Computed values

crystal  symmetry  case  method  remark  result
nickel aluminum telluride (Ni5AlTe2)  I4/mmm  -  r²SCAN+rVV10  -  first-neighbor distance r(Ni–Al) 2.47 Å; Ni–Ni nearest-neighbor distance 2.47 Å; first-neighbor distance r(Ni–Te) 2.48 Å
YZn11Al intermetallic  C2/m  -  r²SCAN  -  formation energy per atom -0.21 eV per atom
Mg6PdAu3  P21/m  -  r²SCAN  -  Pd-4d N(E_F) per eV per Pd atom 0.13; Au-5d N(E_F) per eV per Au atom 0.042
V6C3N2  C2/m  -  r²SCAN+SOC  -  near-Fermi-level density of states (DOS, window half-width ≈ 0.4 eV) 0.585 states/eV per atom
MnSbS2Br  C2/m  -  r²SCAN+rVV10  -  largest sphere-integrated spin magnetisation 4.38 μ_B
diamond cubic Si  -  Fe-Sn pair (Fe(i)–Sn(Si))  HSE  shallow levels aren't counted  maximum stable defect charge q 1 e; lower limit of the stable charge-state range 0 e
CsVCl6  R-3  -  PET-OMAD-S (machine-learned potential)  without LO-TO splitting  highest-frequency Γ mode without LO–TO splitting 342 cm-1
cesium iron uranium nitride (CsFeUN3)  P21/m  -  r²SCAN  -  hull distance 22 meV atom⁻¹; E_coh per atom 5.02 eV per atom; ρ 6.67 g cm⁻³; formation enthalpy with spin-orbit coupling -0.848 eV per atom
Fe2NiGa inverse Heusler alloy  -  (110) slab, film thickness 6.0 Å  GGA-PBEsol  -  surface energy per unit area 2.20 J/m²
beryllium zinc oxide (BeZnO2)  I-42d  +1% equibiaxial strain in (100)  PET-OMAD-S+D3(BJ) (machine-learned potential)  -  mean atomic volume 8.9 A^3/atom
potassium europium magnesium antimonide (K2EuMgSb2)  Pmc21  -  r²SCAN+rVV10  -  effective mass of holes in the c direction 2.4 m_e; hole effective mass along the a axis 4.1 m_e
RbCuCl4  P21/c  -  r²SCAN+rVV10  -  electron effective mass for density of states calculations 9.2 m_e; CB effective density of states at 300 K 7e+20 per cm³; splitting between the lowest and second-lowest conduction bands 0.00 eV; hole effective mass 7.6 m_e; effective hole mass for density of states calculations 7.1 m_e; effective density of states in the valence band at 300 K 4.8e+20 per cm³
P6/mmm Li3N(10-10) on P-1 Nb2Se9(010)  -  -  r²SCAN+rVV10  -  work per unit area to separate the interface into two free surfaces 1.43 J/m²; minimum interfacial distance 1.92 Å; interface dipole (ID) -2.89 eV
monoclinic Fe2(SO4)3  -  -  r²SCAN+U  -  effective density of states in the valence band at 300 K 8.5e+20 per cm³; spacing between the uppermost valence band and the next one of like spin 0.00 eV; absolute VBM↑–VBM↓ separation 0.02 eV
nickel vanadium oxide (NiV2O6)  P-31m  -  r²SCAN+U  -  electron effective mass for density of states calculations 14 m_e; CB effective density of states at 300 K 1.3e+21 per cm³; energy separation to the next conduction band of the same spin 0.00 eV; hole effective mass 3.3 m_e; effective hole mass for density of states calculations 9.5 m_e; effective density of states in the valence band at 300 K 7.4e+20 per cm³
Au6CuInSn8 intermetallic  P-3m1  neutral Au self-interstitial, 48 atoms per supercell  HSE  -  near-Fermi-level density of states (DOS, window half-width ≈ 0.4 eV) 0.306 states/eV per atom
4H-SiC  P63mc  O-vacancy pair (O(i)–V(Si))  r²SCAN  v_Si–O_i can rearrange into a lower defect; v_Si can rearrange into a lower defect  pairing energy for (V(Si)-O(i))^{+1} from V(Si)^{0} + O(i)^{+1} (energy released on pairing) 3.37 eV; pairing energy for (V(Si)-O(i))^{-1} from V(Si)^{-1} + O(i)^{0} (energy released on pairing) 2.41 eV
Li3Au4Al intermetallic  I4/mmm  -  r²SCAN  -  N(E_F) including spin-orbit coupling 0.24 per eV per atom
MnCN2  P-6m2  using the FeCN2 cell parameters  r²SCAN  -  magnetic moment per atom 0.00 Bohr magnetons per atom
Cs2CdCrCl6  I4/mmm  -  r²SCAN+U+rVV10  -  magnetic moment per atom 0.40 Bohr magnetons per atom
Sc4HfPt5 intermetallic  P4/mmm  -  r²SCAN  -  mean atoms-in-molecules (AIM) basin volume for Sc 10.2 Å^3; mean atoms-in-molecules (AIM) basin volume for Hf 12.4 Å^3; mean atoms-in-molecules (AIM) basin volume for Pt 25.2 Å^3
molybdenum indium gallium oxide (Mo2InGaO8)  Imm2  -  GGA-PBEsol  -  lowest zone-centre optic mode frequency (negative when imaginary) 91.18 cm-1
lanthanum yttrium indium sulfide (La2YIn3S6)  C2/m  +0.75% equibiaxial strain in (010)  r²SCAN  -  CBM effective mass 0.89 m_e
TiNbAl2  P4/mmm  3 + 3 superlattice  BEEF-vdW  -  elastic stiffness constant C11 266.6 GPa; elastic stiffness constant C12 49.86 GPa; elastic stiffness constant C13 87.85 GPa; elastic stiffness constant C33 200.1 GPa; elastic stiffness constant C44 113.0 GPa
sodium strontium mercury fluoride (Na2SrHgF8)  P2/m  -  r²SCAN shifted to the HSE06 gap  -  theoretical optical absorption onset relative to E_g 0.06 eV; direct optical absorption onset E_onset at 10 μm⁻¹ 1.64 eV; α at 589 nm (direct transitions only) 14 per μm; limiting efficiency of a 0.5-micrometre-thick solar cell based on the direct absorption spectrum 27.0 %
Zn3BeTe4  I-42m  -  TASK  -  theoretical min. direct gap minus E_g (TASK mGGA) 0.15 eV
barium copper nitride (BaCuN)  C2/c  -  r²SCAN  -  theoretical E_g 0.00 eV
Al2Mo3O12  Pbcn  Mn on Mo's site, site 8d at 0.15 0.1 0.38  r²SCAN with HSE06 band edges  -  unpaired-spin count for q = +1 0.00; unpaired-spin count for q = 0 1; unpaired-spin count for q = -1 2
rubidium copper manganese chloride (Rb3CuMn2Cl9)  C2/m  -  r²SCAN+U shifted to the HSE06 gap  -  refractive index n for 589 nm light polarised at 15° to the c axis 1.81; refractive index at 589 nm in a direction 13° from the a axis 2.19; refractive index along the b axis at 589 nm 3.52
Rb3Co(CN)6  P21/c  -  r²SCAN  -  CBM effective mass 39.00 m_e
amorphous Si15Ge5Se80  -  -  r²SCAN+rVV10  a learned potential made the glass  mass density 3.79 g cm⁻³
Sc6IrIn5 intermetallic  Immm  -  r²SCAN  -  average Bader charge of Sc 1.40 e; average Bader charge of Ir -2.61 e; average Bader charge of In -1.16 e